When a nearest-neighbor V$_{O}$–Ta$_{Zr}$ pair in baddeleyite (zirconia) is calculated with r2SCAN meta-GGA, the binding energy for (Ta$_{Zr}$-V$_{O}$)$^{3+}$ from Ta$_{Zr}^{+}$ + V$_{O}^{2+}$ (positive means attraction) is -0.32 eV, the binding energy for (Ta$_{Zr}$-V$_{O}$)$^{2+}$ from Ta$_{Zr}^{+}$ + V$_{O}^{+}$ (positive means attraction) is -0.07 eV, the binding energy for (Ta$_{Zr}$-V$_{O}$)$^{+}$ from Ta$_{Zr}^{+}$ + V$_{O}^{0}$ (positive means attraction) is 0.34 eV, the binding energy for (Ta$_{Zr}$-V$_{O}$)$^{0}$ from Ta$_{Zr}^{0}$ + V$_{O}^{0}$ (positive means attraction) is 0.57 eV and the binding energy for (Ta$_{Zr}$-V$_{O}$)$^{-}$ from Ta$_{Zr}^{0}$ + V$_{O}^{-}$ (positive means attraction) is 0.66 eV.
When a nearest-neighbor Y$_{Hf}$–Ta$_{Hf}$ pair in m-hafnium oxide is calculated with HSE06 hybrid DFT, the binding energy for E$_{F}$ = E$_{v}$ + E$_{g}$/2 (positive means attraction) is 0.31 eV, the binding energy for n-type limit, E$_{F}$ = E$_{c}$ (positive means attraction) is -0.13 eV and the binding energy for neutral pair from neutral constituents (positive means attraction) is 4.39 eV.